| crystal | symmetry | system | functional | result |
|---|---|---|---|---|
| monoclinic Zn2(BO3)(OH) | P21 | - | r2SCAN meta-GGA | phonon cutoff frequency 3554 cm⁻¹; highest long-wavelength LO phonon frequency ω_LO 3554 cm⁻¹; centroid of the phonon DOS 617 cm⁻¹; Debye temperature from the first moment of the phonon density of states 1183 K; maximum phonon gap 2115 cm⁻¹; phonon zero-point energy E_ZP 114.7 meV/atom |
| MgHg3S3Te | Pmn21 | - | r2SCAN meta-GGA | cell volume per atom 27.4 A^3/atom |
| orthorhombic BaPd5Si2 | Immm | - | r2SCAN meta-GGA | ratio of absorption cross-section to particle volume for a small sphere suspended in water at wavelengths of 400 to 700 nm 20 μm²/μm³; ratio of absorption cross-section to particle volume for a small sphere suspended in water at wavelengths of 700 to 1350 nm 6.2 μm²/μm³ |
| Ti3W(PO4)6 | R3 | N on O's site, site 9b at 0.18 0.72 0.83 | HSE06 hybrid DFT | (+/0) charge transition level above the VBM 1.73 eV; donor ionization energy (+/0) 2.20 eV; acceptor ionization energy (0/-) 2.22 eV; (0/-) charge transition level below the CBM 1.71 eV |
| Sc3Mg3Pt2 | P-62m | - | r2SCAN meta-GGA | interband part of Im ε(ω) at a photon energy of 3 eV 7.1; interband part of Im ε(ω) at a photon energy of 5 eV 6.7 |
| hexagonal PdIn | P63/mmc | - | HSEsol+SOC | lowest zone-centre optic mode frequency (negative when imaginary) 127.3 cm⁻¹ |
| rhabdophane-type neodymium phosphate | - | at 600 K | r2SCAN meta-GGA | median mean free path of heat carriers 15 nm; median group velocity v_g of the heat carriers 3.0 km/s; median phonon lifetime (heat-carrying modes) 4.0 ps |
| monoclinic Ca2LaScS4 | P2/m | - | r2SCAN meta-GGA | ħω_p 3.83 eV; r.m.s. Fermi speed 5.37 ×10⁵ m/s; interconnect figure of merit ρλ 18.9 ×10⁻¹⁶ Ω m²; smallest principal plasma frequency 3.19 eV; largest intraband plasma frequency 4.19 eV; figure of merit ρλ along the optimal transport axis 16.2 ×10⁻¹⁶ Ω m² |
| C26H22N2O10S2 | P-1 | - | r2SCAN+rVV10 | m* of holes at 10° from the a-axis 4.1 m_0; hole effective mass m_h* at 17° from the (001) normal 5.9 m_0 |
| monolayer MoS2 stacked on monolayer SbI3 | - | - | r2SCAN+rVV10 | adhesion energy 12.78 meV Å⁻²; separation between the two sheets 3.563 Å; interface dipole 0.081 eV |
| monoclinic ordered AgIn0.5Ga0.5F3 | C2/m | - | r2SCAN meta-GGA | lowest zone-centre optic mode frequency (negative when imaginary) 21.06 cm⁻¹ |
| monoclinic TbZnB5O10 | P21/c | - | r2SCAN meta-GGA | average Bader charge of Tb 2.31 e; average Bader charge of Zn 1.42 e; average Bader charge of B 2.43 e; average Bader charge of O -1.59 e |
| monoclinic ordered Ga0.75Al0.25N | Pm | Si substituting for Ga, site 1b at 0.0 0.5 0.5, in the growth that favours it most | r2SCAN with HSE06 band edges | defect formation energy at the valence band maximum (q = +1) -2.40 eV; defect formation energy at the valence band maximum (q = 0) 1.28 eV |
| GeS2 | Fd-3m | - | Boltzmann equation in r2SCAN | ratio of largest to smallest principal lattice thermal conductivity at 300 K from the phonon Boltzmann equation at the r²SCAN level 1.00; κ_lat along the lowest-conductivity axis (T = 300 K, BTE, r²SCAN) 5.08 W/m-K; mean relative phonon linewidth at 300 K (r2SCAN) 2.8 %; average lattice thermal conductivity at 300 K from the Boltzmann transport equation with r2SCAN 5.08 W/m-K |
| orthorhombic ZrAgAl(100) slab | Cmcm | 9.3 Å film | r2SCAN meta-GGA | surface energy per unit area 1.60 J/m² |
| tetragonal KCdAs | P4/nmm | - | HSE06 hybrid DFT | high-frequency dielectric constant 8.17; index of refraction (n) 2.86; birefringence 0.625; below-gap reflectance 0.232; electronic polarisability 13.6 Å³ per formula unit |